| Crystal | Space group | System | Theory | Remark | Result | measured |
|---|---|---|---|---|---|---|
| amorphous Fe0.74Co0.16B0.1 | - | - | DFT (r2SCAN) | a learned potential made the glass | mass per unit volume 7.657 g/cm3; average coordination number 12.425; average nearest-neighbor bond length 2.525 angstrom; ΔE_form 0.070 eV atom⁻¹ | - |
| Ba4Ga2TiTeO12 | #12 | - | DFT (r2SCAN) | - | crystal density 6.73 g/cm3; cohesive energy 5.33 eV atom⁻¹ | - |
| NdCu9Sn4 | #140 | - | DFT (r2SCAN) | - | crystal density 8.77 g/cm3; energy relative to competing phases -1 meV/atom; D(EF) 0.22 per eV per atom | - |
| Ca2AuO3 | #12 | - | r²SCAN+rVV10 | - | crystal density 6.52 g/cm3; energy relative to competing phases 145 meV/atom; cohesive energy 4.95 eV atom⁻¹ | - |
| LiMn2O3 | #1 | - | r²SCAN+U | - | crystal density 4.64 g/cm3; energy relative to competing phases 32 meV/atom | - |
| CaBiO(CO3)F | #12 | - | DFT (r2SCAN) | - | crystal density 5.63 g/cm3; energy relative to competing phases 42 meV/atom; cohesive energy 5.25 eV atom⁻¹ | CaBiO(CO3)F (kettnerite, P4/nmm): density 5.85 g/cm³ (X-ray cell) |
| HfIn3N4 | #221 | -0.8% (110) biaxial strain | DFT (r2SCAN) | - | crystal density 9.490 g/cm3; average nearest-neighbor distance ⟨dNN⟩ 2.318 angstrom; shortest In–X distance (X in the first shell) 2.318 angstrom; longest center-to-vertex distance in the In coordination polyhedron 2.337 angstrom; strain along the (110) plane normal 0.809 % | - |
| Cd5HgS5Se | #156 | - | DFT (r2SCAN) | - | crystal density 5.320 g/cm3; average nearest-neighbor distance ⟨dNN⟩ 2.560 angstrom; unit-cell parameter a 4.197 angstrom; length of lattice vector c 20.50 angstrom; ⟨d⟩ from the Hg site to its 4 NNs 2.619 angstrom | - |
| amorphous Te0.67Se0.19Ga0.14 | - | - | r²SCAN+rVV10 | a learned potential made the glass | mass per unit volume 5.379 g/cm3; Young's modulus 19.8 GPa; average coordination number 2.55; average nearest-neighbor bond length 2.672 angstrom; ΔE_form -0.0985 eV atom⁻¹ | - |
| amorphous Te0.464Se0.336Ga0.14Sb0.06 | - | - | a learned potential | - | density (d) 5.279 g/cm3; atom density 30.922 atoms/nm³; average coordination number 2.610 | - |
| BaMgMoO5 | #2 | - | DFT (r2SCAN) | - | crystal density 4.48 g/cm3; energy relative to competing phases 97 meV/atom; cohesive energy 5.66 eV atom⁻¹ | - |
| ThC | P63/mmc | - | DFT (r2SCAN) | - | crystal density 10.59 g/cm3; energy relative to competing phases 42 meV/atom; cohesive energy 7.15 eV atom⁻¹; D(EF) 0.42 per eV per atom | ThC (Fm-3m): cohesive energy 1435 kJ/mol, or 7.436 eV per atom (heats of formation); ThC (cubic, Fm-3m): density 10.6 g/cm³ (298 K) |
| MgCd7O8 | #225 | - | hybrid DFT (HSE06) | - | crystal density 7.72 g/cm3; energy relative to competing phases 37 meV/atom | - |
| Rh3SnGe2 | #189 | - | DFT (r2SCAN) | - | crystal density 9.21 g/cm3; energy relative to competing phases 76 meV/atom; cohesive energy 5.04 eV atom⁻¹; D(EF) 0.32 per eV per atom | - |
| NbO2 (niobium(IV) oxide) | #141 | - | r²SCAN+rVV10 | - | crystal density 5.90 g/cm3; cohesive energy 6.90 eV atom⁻¹; D(EF) 0.233 per eV per atom | NbO2 (tetragonal, I41/a): density 5.9 g/cm³ (theoretical density), cohesive energy 6.9272 eV per atom (0 K) |
| RhZn3As3 | #12 | - | r²SCAN+rVV10 | - | crystal density 6.80 g/cm3; energy relative to competing phases 163 meV/atom; cohesive energy 3.05 eV atom⁻¹; D(EF) 0.18 per eV per atom | - |